[DFT-PBEsol] Rb3P6N11 (P4132): E_form = -0.72 eV/atom
[r2SCAN+D4] YCI (C2/m): energy barrier for interlayer sliding = 0.71 meV Å⁻², sliding energy barrier (higher value if there are two interlayer gaps) = 0.71 meV Å⁻²
[DFT-r2SCAN] Pd8Cu2Au3 (P2/m): average Bader charge of Pd = -0.02 e, average Bader charge of Cu = 0.23 e, average Bader charge of Au = -0.09 e
[DFT-r2SCAN] Sc2NbNi9 (P4/mmm): spontaneous magnetization = 0.019 T, spin polarization at EF = -47 %